Calculated properties

Compound & Symmetry & Case & Functional & Seebeck coefficient at 900 K (doping 1e+18 per cm³) [μV/K] & Seebeck coefficient at 900 K (doping 1e+19 per cm³) [μV/K] & Seebeck coefficient at 900 K (doping 1e+20 per cm³) [μV/K] & Seebeck coefficient at 900 K (doping 1e+21 per cm³) [μV/K] \\
\hline
BaYAgTeSe2 & Cmcm & electrons & r2SCAN + spin-orbit coupling & -618 & -425 & -233 & -79 \\